Simulation summary

| compound | space group | method | result |
|---|---|---|---|
| Ag2Au2SbSn | P4mm, tetragonal | HISS | unit cell volume 122.7 Å³; number of formula units Z 1 |
| Mg4Ti5 | I4/mmm, tetragonal | MACE-MPA-0 (machine-learned potential) | unit cell volume 344.4 Å³; number of atoms in the cell 18 |
| ClF6K | R-3, rhombohedral | HSE06 | unit cell volume (hexagonal axes) 357.8 Å³; number of atoms in the cell 24 |
| Gd2SnO2I4 | I4/mmm | r2SCAN+rVV10 | unit cell volume 506.2 Å³; number of atoms in the cell 18 |
| PbTe5Zn4 | R-3m, rhombohedral | r²SCAN | unit cell volume (hexagonal axes) 763.6 Å³; number of formula units Z 3; volume per atom 25.45 Å³ |
| Ga3La2Pd | P63/mmc, hexagonal | r²SCAN | unit cell volume 252.0 Å³; number of atoms in the cell 12 |
| CaFeLaO4 | Cmc21, orthorhombic | r2SCAN+U | unit cell volume 367.9 Å³; number of formula units Z 4 |
| CaCdOSe | P63mc, hexagonal | MACE-MPA-0 (machine-learned potential) | unit cell volume (8 atoms) 171.3 Å³; volume per atom 21.42 Å³ |
| BaPbTeO6 | P312 | HSE06 | unit cell volume (9 atoms) 149.0 Å³ |
| CF2Gd2 | P-3m1, trigonal | GGA-PBEsol | unit cell volume (Z = 1) 75.56 Å³ |
| GeV2O6 | P-1 | r2SCAN+U | unit cell volume (Z = 1) 93.06 Å³; volume per atom 10.34 Å³ |
| Co2TaTi | P4/mmm, tetragonal | r²SCAN | unit cell volume (Z = 1) 55.64 Å³ |
| w-boron nitride | P63mc, hexagonal | vdW-DF-cx | unit cell volume 23.78 Å³; number of formula units Z 2 |
| germanium oxide | C2, monoclinic | rigid-ion Morse (force field) | unit cell volume 536.9 Å³; number of formula units Z 8 |
| aluminium arsenate | Cmcm, orthorhombic | r²SCAN | unit cell volume 251.0 Å³; number of formula units Z 4 |
| In2RuYb | Cmcm, orthorhombic | GGA-PBEsol | unit cell volume 334.6 Å³; number of atoms in the cell 16 |